WTiS2Te2 (P-6m2, no. 187)
functional: PBE+D3(BJ)
magnetic moment: 0.23 μB/formula unit

TlLaCdSe3 (R3m)
functional: DFT (r2SCAN)
magnetic moment: 0.00 μB/formula unit